First-principles data

## Ba2IrO12Pt3 in No. 12
r2SCAN results
net spin moment: 0.1 μ_B/atom